DFT results

Task: estimate the r2SCAN meta-GGA result for Hf4AlC2Bi (P-6m2).
Answer: NN Hf–C separation 2.27 Å, NN Hf–Al separation 3.00 Å and NN Hf–Bi separation 3.10 Å

Task: estimate the r2SCAN meta-GGA result for Y2In2Al (P4/mbm).
Answer: NN In–Al separation 2.84 Å and NN Y–In separation 3.09 Å

Q: What does r2SCAN+rVV10 give for SrAu₃Sb (Cmcm)?
A: The NN Au–Sb separation is 2.60 Å and the NN Sr–Au separation is 3.43 Å.

Q: What does r2SCAN+U give for Sr₂CoO₄ (P2₁/c)?
A: The NN Co–O separation is 1.76 Å and the NN Sr–O separation is 2.42 Å.

Q: What does r2SCAN meta-GGA give for Rb₃Al₂(PO₄)₃ (Cmc2₁)?
A: The NN P–O separation is 1.49 Å, the NN Al–O separation is 1.73 Å and the NN Rb–O separation is 2.90 Å.

Q: What does r2SCAN+rVV10 give for RbAlTe₂ (I4/mcm)?
A: The NN Al–Te separation is 2.65 Å and the d_NN(Rb–Rb) is 3.49 Å.

Q: What does r2SCAN+U give for Cu₃Co₃Te₂O₁₂ (I2₁3)?
A: The NN Cu–O separation is 1.92 Å, the NN Te–O separation is 1.93 Å and the NN Co–O separation is 2.05 Å.

Q: What does r2SCAN meta-GGA give for Sr2CaPd7B2 (R-3m)?
A: The NN Pd–B separation is 2.15 Å, the d_NN(Pd–Pd) is 2.76 Å, the NN Ca–Pd separation is 3.13 Å and the NN Sr–Pd separation is 3.25 Å.